Computed values

At the r2SCAN meta-GGA level, Fe2 Ni1 Pd9 (P4/mmm) shows a cell volume V (Z = 1) of 171.2 Å³.
According to AM05, strontium metaplumbate (R-3c) has a cell volume V (hexagonal axes) of 446.4 Å³ and a number of formula units Z of 6.
According to MS2, barium zinc oxysulfide (Cmcm) has a cell volume V (Z = 4) of 309.3 Å³ and a volume per atom of 19.33 Å³.
At the CHGNet 0.3.0 (machine-learned potential) level, PtCoO2 (R-3m) shows a cell volume V (hexagonal axes, 12 atoms) of 128.9 Å³.
At the r2SCAN meta-GGA level, Be1 Cs1 Nb1 O4 (P21) shows a cell volume V of 460.9 Å³ and a number of formula units Z of 4.
According to GGA-PBEsol, Al2 B1 In1 N4 (P2/m) has a cell volume V of 73.48 Å³, a number of formula units Z of 1 and a volume per atom of 9.184 Å³.
At the r2SCAN meta-GGA level, Fe2 Sn1 Zr1 (Fm-3m) shows a cell volume V (Z = 4) of 238.3 Å³ and a volume per atom of 14.89 Å³.
According to r²SCAN+rVV10, Ni1 Sc1 Zn1 (Pnma) has a cell volume V (12 atoms) of 181.3 Å³ and a volume per atom of 15.11 Å³.
According to PET-OMat-S+D3(BJ) (machine-learned potential), Rb2Li2CaZnSe4 (C222) has a cell volume V of 530.7 Å³ and a number of atoms in the cell of 20.
According to HSE06 hybrid DFT, AlB2-type yttrium diboride has a cell volume V (Z = 1) of 36.04 Å³.
According to r2SCAN meta-GGA, mercury thioindate (Fd-3m) has a cell volume V of 1310 Å³, a number of formula units Z of 8 and a volume per atom of 23.40 Å³.
At the r²SCAN+rVV10 level, ThSe (Fm-3m) shows a cell volume V of 207.7 Å³ and a number of atoms in the cell of 8.
At the r2SCAN meta-GGA level, Co3 Ni1 U4 (Pmm2) shows a cell volume V of 136.1 Å³, a number of atoms in the cell of 8 and a volume per atom of 17.01 Å³.
At the DFT-LDA level, C2 Ge1 Si5 (Pmm2) shows a cell volume V of 116.5 Å³ and a number of formula units Z of 1.
According to r2SCAN meta-GGA, C1 N5 Ta5 W1 (P3m1) has a cell volume V (Z = 1) of 129.3 Å³ and a volume per atom of 10.78 Å³.
At the r2SCAN meta-GGA level, VOF3 (P21/c) shows a cell volume V of 271.8 Å³ and a number of formula units Z of 4.